Computed values

At the optB88-vdW level, hexagonal TiReS2Te2 in P-6m2 shows a cell volume V (6 atoms) of 138.2 Å³. According to SevenNet-0 (machine-learned potential), rhombohedral Ba3CaPt6Cu2 in R3m has a cell volume V (hexagonal axes, 36 atoms) of 749.6 Å³ and a volume per atom of 20.82 Å³. At the MACE-MPA-0 (a learned potential that was trained on PBE), at its own relaxed structure and not DFT's level, ZrPt in Cmcm shows a cell volume V of 154.9 Å³ and a number of formula units Z of 4. At the rev-vdW-DF2 level, CaBiBr2 in P-3m1 shows a cell volume V (Z = 4) of 548.0 Å³. According to r2SCAN+U+rVV10, monoclinic Ca5Mn3Cl16 in Cm has a cell volume V of 1266 Å³ and a number of atoms in the cell of 48. According to r2SCAN, orthorhombic Pd14CuTe in Amm2 has a cell volume V (32 atoms) of 484.5 Å³ and a volume per atom of 15.14 Å³. At the r2SCAN level, Sr2MoO5 in P212121 shows a cell volume V (32 atoms) of 483.8 Å³. At the r2SCAN level, tetragonal LuBiO2Cl2 in P4mm shows a cell volume V of 104.4 Å³ and a number of formula units Z of 1. According to HSE06, hexagonal CaCuP in P63/mmc has a cell volume V of 111.5 Å³, a number of formula units Z of 2 and a volume per atom of 18.58 Å³. At the PET-MAD (a learned potential that was trained on r2SCAN), at its own relaxed structure and not DFT's level, orthorhombic BaI2 in Pnma shows a cell volume V (Z = 4) of 513.5 Å³. According to PET-OMat-S (machine-learned potential), trigonal Hf4BNS2 in P-3m1 has a cell volume V (Z = 1) of 121.5 Å³. At the r2SCAN level, tetragonal Y4Al2O in I4/mmm shows a cell volume V (14 atoms) of 337.6 Å³.